DFT results

We ran r²SCAN with spin–orbit coupling on C10H13N3O7 in #4 and found that its VB spin splitting is 0.00 meV and its spin splitting ΔCB is 0.00 meV. When AgBiZnF6 in P-31c is calculated with r²SCAN with spin–orbit coupling, the VB spin splitting is 0.00 meV, the spin-splitting parameter α of the valence band is 0.00 eV Å, the spin splitting ΔCB is 0.00 meV and the coefficient α of the linear-in-k spin splitting in the conduction band is 0.00 eV Å. When lithium iodate in #173 is calculated with r²SCAN with spin–orbit coupling, the VB spin splitting is 22 meV, the spin splitting ΔCB is 460 meV and the coefficient α of the linear-in-k spin splitting in the conduction band is 1.7 eV Å. We ran r²SCAN with spin–orbit coupling on SrPb2UO8 in #65 and found that its VB spin splitting is 0.00 meV, its spin-splitting parameter α of the valence band is 0.00 eV Å, its spin splitting ΔCB is 0.00 meV and its coefficient α of the linear-in-k spin splitting in the conduction band is 0.00 eV Å. When CsK2AgS2 in #58 is calculated with r²SCAN with spin–orbit coupling, the VB spin splitting is 0.00 meV, the spin-splitting parameter α of the valence band is 0.00 eV Å, the spin splitting ΔCB is 0.00 meV and the coefficient α of the linear-in-k spin splitting in the conduction band is 0.00 eV Å. We ran r²SCAN with spin–orbit coupling on C15H15N3O5S in #2 and found that its VB spin splitting is 0.00 meV, its spin-splitting parameter α of the valence band is 0.00 eV Å, its spin splitting ΔCB is 0.00 meV and its coefficient α of the linear-in-k spin splitting in the conduction band is 0.00 eV Å. We ran r²SCAN with spin–orbit coupling on Ac2CdN2Br2 in #12 and found that its VB spin splitting is 0.00 meV, its spin-splitting parameter α of the valence band is 0.00 eV Å, its spin splitting ΔCB is 0.00 meV and its coefficient α of the linear-in-k spin splitting in the conduction band is 0.00 eV Å. We ran r²SCAN with spin–orbit coupling on Ba3SrF8 in #139 and found that its VB spin splitting is 0.00 meV, its spin-splitting parameter α of the valence band is 0.00 eV Å, its spin splitting ΔCB is 0.00 meV and its coefficient α of the linear-in-k spin splitting in the conduction band is 0.00 eV Å. We ran r²SCAN with spin–orbit coupling on RbKAgBr3 in P21/m and found that its VB spin splitting is 0.00 meV, its spin-splitting parameter α of the valence band is 0.00 eV Å, its spin splitting ΔCB is 0.00 meV and its coefficient α of the linear-in-k spin splitting in the conduction band is 0.00 eV Å. When Li3Rh3GeO8 in #166 is calculated with r²SCAN with spin–orbit coupling, the VB spin splitting is 0.00 meV, the spin-splitting parameter α of the valence band is 0.00 eV Å, the spin splitting ΔCB is 0.00 meV and the coefficient α of the linear-in-k spin splitting in the conduction band is 0.00 eV Å. When calcium chloride in #136 is calculated with r²SCAN with spin–orbit coupling, the VB spin splitting is 0.00 meV, the spin-splitting parameter α of the valence band is 0.00 eV Å, the spin splitting ΔCB is 0.00 meV and the coefficient α of the linear-in-k spin splitting in the conduction band is 0.00 eV Å. We ran r²SCAN with spin–orbit coupling on BaLaAuTe3 in #62 and found that its VB spin splitting is 0.00 meV, its spin-splitting parameter α of the valence band is 0.00 eV Å, its spin splitting ΔCB is 0.00 meV and its coefficient α of the linear-in-k spin splitting in the conduction band is 0.00 eV Å. We ran r²SCAN with spin–orbit coupling on C38H18O12S2 in P-1 and found that its VB spin splitting is 0.00 meV, its spin-splitting parameter α of the valence band is 0.00 eV Å, its spin splitting ΔCB is 0.00 meV and its coefficient α of the linear-in-k spin splitting in the conduction band is 0.00 eV Å. We ran r²SCAN with spin–orbit coupling on hydrogen fluoride in #63 and found that its VB spin splitting is 0.00 meV, its spin-splitting parameter α of the valence band is 0.00 eV Å, its spin splitting ΔCB is 0.00 meV and its coefficient α of the linear-in-k spin splitting in the conduction band is 0.00 eV Å. When PS3F in #7 is calculated with r²SCAN with spin–orbit coupling, the VB spin splitting is 3 meV and the spin splitting ΔCB is 1 meV. When CsFeInH6 in #149 is calculated with r²SCAN with spin–orbit coupling, the VB spin splitting is 81 meV, the spin splitting ΔCB is 0.00 meV and the coefficient α of the linear-in-k spin splitting in the conduction band is 0.07 eV Å. We ran r²SCAN with spin–orbit coupling on C11H14ClNOS in #4 and found that its VB spin splitting is 0.00 meV and its spin splitting ΔCB is 0.00 meV. When C16H16Cl2O2Sn in #9 is calculated with r²SCAN with spin–orbit coupling, the VB spin splitting is 3 meV and the spin splitting ΔCB is 1 meV. We ran r²SCAN with spin–orbit coupling on C12H15N3O4 in #1 and found that its VB spin splitting is 0.00 meV and its spin splitting ΔCB is 0.00 meV. We ran r²SCAN with spin–orbit coupling on boron trioxide in #12 and found that its VB spin splitting is 0.00 meV, its spin-splitting parameter α of the valence band is 0.00 eV Å, its spin splitting ΔCB is 0.00 meV and its coefficient α of the linear-in-k spin splitting in the conduction band is 0.00 eV Å. When K2Li14Zr3O14 in #71 is calculated with r²SCAN with spin–orbit coupling, the VB spin splitting is 0.00 meV, the spin-splitting parameter α of the valence band is 0.00 eV Å, the spin splitting ΔCB is 0.00 meV and the coefficient α of the linear-in-k spin splitting in the conduction band is 0.00 eV Å. When YMgO(BO3) in #62 is calculated with r²SCAN with spin–orbit coupling, the VB spin splitting is 0.00 meV, the spin-splitting parameter α of the valence band is 0.00 eV Å, the spin splitting ΔCB is 0.00 meV and the coefficient α of the linear-in-k spin splitting in the conduction band is 0.00 eV Å. When C9H5NO3 in Pbcn is calculated with r²SCAN with spin–orbit coupling, the VB spin splitting is 0.00 meV, the spin-splitting parameter α of the valence band is 0.00 eV Å, the spin splitting ΔCB is 0.00 meV and the coefficient α of the linear-in-k spin splitting in the conduction band is 0.00 eV Å. When NaGaMo2O8 in #15 is calculated with r²SCAN with spin–orbit coupling, the VB spin splitting is 0.00 meV, the spin-splitting parameter α of the valence band is 0.00 eV Å, the spin splitting ΔCB is 0.00 meV and the coefficient α of the linear-in-k spin splitting in the conduction band is 0.00 eV Å. We ran r²SCAN with spin–orbit coupling on melilite-type Ba2ZnGe2OS6 and found that its VB spin splitting is 0.00 meV and its spin splitting ΔCB is 0.00 meV. We ran r²SCAN with spin–orbit coupling on NaLi6BiO6 in #166 and found that its VB spin splitting is 0.00 meV, its spin-splitting parameter α of the valence band is 0.00 eV Å, its spin splitting ΔCB is 0.00 meV and its coefficient α of the linear-in-k spin splitting in the conduction band is 0.00 eV Å. When HgSO4·3H2O in Cc is calculated with r²SCAN with spin–orbit coupling, the VB spin splitting is 0.00 meV and the spin splitting ΔCB is 0.00 meV. When GeSeF in C2/m is calculated with r²SCAN with spin–orbit coupling, the VB spin splitting is 0.00 meV, the spin-splitting parameter α of the valence band is 0.00 eV Å, the spin splitting ΔCB is 0.00 meV and the coefficient α of the linear-in-k spin splitting in the conduction band is 0.00 eV Å. We ran r²SCAN with spin–orbit coupling on K2MoO3(SeO3) in #14 and found that its VB spin splitting is 0.00 meV, its spin-splitting parameter α of the valence band is 0.00 eV Å, its spin splitting ΔCB is 0.00 meV and its coefficient α of the linear-in-k spin splitting in the conduction band is 0.00 eV Å. When C15H19ClN2OS in #2 is calculated with r²SCAN with spin–orbit coupling, the VB spin splitting is 0.00 meV, the spin-splitting parameter α of the valence band is 0.00 eV Å, the spin splitting ΔCB is 0.00 meV and the coefficient α of the linear-in-k spin splitting in the conduction band is 0.00 eV Å. When Sr2PAt in #166 is calculated with r²SCAN with spin–orbit coupling, the VB spin splitting is 0.00 meV, the spin-splitting parameter α of the valence band is 0.00 eV Å, the spin splitting ΔCB is 0.00 meV and the coefficient α of the linear-in-k spin splitting in the conduction band is 0.00 eV Å. We ran r²SCAN with spin–orbit coupling on calcium silicon nitride in #33 and found that its VB spin splitting is 0.00 meV and its spin splitting ΔCB is 6 meV.